Calculations on Ag4 Y1 Zn2 in I4/mmm, tetragonal with r²SCAN, from the Fermi surface yield an average plasma frequency ω$_p$ of 5.35 eV. With r²SCAN+rVV10, from the Fermi surface, we obtain for Ge1 S6 Sb3 in R3, rhombohedral an average plasma frequency ω$_p$ of 1.93 eV. With r²SCAN, from the Fermi surface, we obtain for C2 Ta3 in R$\bar{3}$m, rhombohedral an average plasma frequency ω$_p$ of 5.28 eV. Calculations on Ir3 Si1 in I4/mcm, tetragonal with r²SCAN, from the Fermi surface yield an average plasma frequency ω$_p$ of 2.57 eV.